First-principles data

Within PET-MAD-S 1.6 (machine-learned potential), rock-salt gallium monotelluride (biaxial ε∥ = +2.25%, (001) plane) is found to have an energy relative to the unstrained cell of 7.588 meV/atom and a mean in-plane stress, positive in tension of 2.030 GPa.
Within r²SCAN, a random substitutional alloy of Ti0.75Ru0.25O2 in P4_2/mnm is found to have a mixing energy of 24.2 meV/atom, an interaction parameter of 0.388 eV per shared site, a density of 4.92 g/cm³ and a volume above Vegard's law of 0.6 %.
Within r²SCAN, the (001) surface of CsCu4S3 in P4/mmm is found to have a work function of 1.18 eV.
NaSr2BiO in P4/mmm was studied in r2SCAN shifted to the HSE06 gap + SOC, where its refractive index at 589 nm (across c) equals 3.08 and its refractive index at 589 nm (along c) equals 2.89.
USbS4 in P2/m was studied in r2SCAN+rVV10 shifted to the HSE06 gap, where its refractive index at long wavelengths equals 2.93, its electronic permittivity equals 8.60, its refractive index at 589 nm equals 3.35, its birefringence at long wavelengths equals 0.681, its birefringence at 589 nm equals 1.023 and its onset of direct absorption at 1 per μm equals 1.79 eV.
Within r2SCAN+rVV10, Mg(NO3)2·2H2O in P21/c is found to have an elastic constant (C46) of -1.9 GPa.
AgTiO(PO4) in C2/c was studied in r²SCAN, where its electron mass (at 2° from c) equals 0.80 m_e, its electron mass (at 2° from the normal to the bc plane) equals 11 m_e and its electron mass (along b) equals 12 m_e.
Within HSE06 with spin-orbit coupling, MgHg3Se4 in I-42m is found to have an excess of the least direct gap over the band gap by HSE06 with spin-orbit coupling of 0.00 eV and a narrowing of HSE06's band gap by spin-orbit coupling of 0.12 eV.
Within r²SCAN, Ba3Au2Ge2 in Immm is found to have a mean Bader basin volume (Ba) of 29.6 Å³, a mean Bader basin volume (Au) of 38.6 Å³ and a mean Bader basin volume (Ge) of 28.2 Å³.
Within r2SCAN + SOC, SrZnAsBr in R-3m is found to have a r2SCAN gap with the coupling of 0.81 eV.
YScBrCl2 in C2/m was studied in r2SCAN+rVV10, where its electrons per atom (filled shells, Cl 3p) equals 5.4 and its band centre from the valence band top (filled shells, Cl 3p) equals -5.35 eV.
A (101) slab of LaB2C2 in P4/mbm (La termination above BC) was studied in r²SCAN, where its work function equals 2.15 eV.
A (331) slab of diberyllium carbide (Be2C) in Fm-3m (Be termination above C) was studied in r²SCAN, where its surface energy equals 2.11 J/m2.
Within r2SCAN+U, Cu2CoF9 in C2/m is found to have a hole mass (along a) of 6.0 m_e and a hole mass (along b) of 21 m_e.
Within DD-RSH-CAM, Rb3TlCl4 in I4/mmm (biaxial ε∥ = -1.5%, (100) plane) is found to have a computed smallest direct gap of 6.432 eV.
Within r²SCAN, NaTiGe(PO4)3 in R-3 is found to have a computed band gap of 3.59 eV.
Within r2SCAN+rVV10, AuSe2O5 in C2/c (temp. 300 K) is found to have a median free path (heat carriers) of 25 nm, a median speed (heat carriers) of 1.7 km/s and a median lifetime (heat carriers) of 16 ps.
Within r²SCAN, LaNiPd in P-6m2 is found to have a field gradient Vzz (La) of -5.50 ×10²¹ V/m², a field gradient's asymmetry (La) of 0.00, a quadrupole coupling size (La) of 27.4 MHz, a highest NQR line (La) of 5.87 MHz, a field gradient Vzz (Ni) of 0.69 ×10²¹ V/m² and a field gradient's asymmetry (Ni) of 0.00.
GaCrWO6 in P42nm was studied in r2SCAN+U, where its rms displacement along one axis at 298 K (Ga) equals 0.063 Å, its rms displacement along one axis at 298 K (Cr) equals 0.054 Å, its rms displacement along one axis at 298 K (W) equals 0.052 Å and its rms displacement along one axis at 298 K (O) equals 0.068 Å.
Within r²SCAN, SrPtZn2 in Pnma is found to have a volume of 20.4 Å³/atom.
Holes in YPSe2S2 in P-1 was studied in HSE06 + SOC, where its Seebeck coefficient at 300 K (doping 1e+18 per cm³) equals 625 μV/K, its Seebeck coefficient at 300 K (doping 1e+19 per cm³) equals 428 μV/K, its Seebeck coefficient at 300 K (doping 1e+20 per cm³) equals 237 μV/K and its Seebeck coefficient at 300 K (doping 1e+21 per cm³) equals 80 μV/K.
Within r2SCAN+rVV10, Ba2AsS3Cl in Pnma is found to have an electrons per atom (filled shells, Ba 5p) of 6.0, a band centre from the valence band top (filled shells, Ba 5p) of -12.14 eV, an electrons per atom (filled shells, As 4s) of 1.7, a band centre from the valence band top (filled shells, As 4s) of -10.51 eV, an electrons per atom (filled shells, As 4p) of 2.9 and an electrons per atom (filled shells, S 3p) of 4.9.
Within r²SCAN, HfZrCTe in R3m is found to have a states at the Fermi level of 0.16 per eV per atom.
Within LDA (VWN)+SOC, MoNi2Al in P4/mmm is found to have a density of states within about 0.2 eV of the Fermi level of 0.773 states/eV per atom and a mean Fermi velocity of 3.827 10⁵ m/s.
Within r²SCAN, YMg2Pd5 in I4/mmm is found to have a volume of 16.4 Å³/atom.
I-42d AgInTe2(110)/P-4m2 InGaSb2(112) [zincblende (110)], lattice match 2 was studied in r2SCAN+rVV10 with dielectric-dependent hybrid r2SCAN band edges (remark: not checked against measurements), where its valence offset (film less substrate) equals -0.61 eV and its conduction offset (film less substrate) equals 0.26 eV.
ZnBeSe2 in Pna2_1 was studied in r²SCAN, where its gap slope with pressure equals 73.7 meV/GPa, its computed gap slope with log volume equals -5.29 eV, its computed least direct gap slope with log volume equals -5.29 eV and its hydrostatic bulk modulus equals 71.8 GPa.
diindium selenide (In2Se) in Pnnm was studied in HSE, where its computed band gap equals 0.00 eV.
Within r²SCAN, Y6Pd2Al in Immm is found to have a width of hyperbolic range of 0.00 eV and a mean interband ε2 from 800 to 2500 nm of 39.
LaPt10Bi in Pmmm was studied in r²SCAN, where its quadrupole coupling size (Bi) equals 523 MHz and its highest NQR line (Bi) equals 86.9 MHz.
Within r²SCAN, La2YPt2AgIn3 in Amm2 is found to have a colour CIELAB (L*) of 77, a colour CIELAB (a*) of 1, a colour CIELAB (b*) of 3 and a colour CIELAB (C*) of 3.
F replacing O in Ge(SeO3)2 in Pa-3 was studied in r2SCAN with HSE06 band edges, where its transition level above valence band (+1/0) equals 2.70 eV, its transition level below conduction band (+1/0) equals 2.39 eV, its transition level above valence band (0/-1) equals 4.10 eV and its transition level below conduction band (0/-1) equals 0.99 eV.